- Ni2VGa (I4/mmm): r2SCAN (remark: With all its spins parallel, the crystal lies 2.7 meV per spin above this order in r2SCAN, which is far less than in the model. So its spins don't follow the model, and none of these values can be relied on) Neel temperature 251 K, mean field temperature 326 K, magnon bandwidth 170 meV, fastest magnon speed 42 km/s
- MgY2Sc (P4/mmm), (110) surface, 9.9 Å film: PBEsol surface energy 1.06 J/m²
- Bi3SbS6, (110)-oriented film, with a thickness of about 8 Å, orientation given in the ordered crystal's own axes: mTASK electron affinity 3.85 eV
- InTaO3 (C2/m): HSE06 theoretical least direct gap 2.49 eV, theoretical band gap with spin-orbit coupling 2.41 eV, theoretical least direct gap with spin-orbit coupling 2.47 eV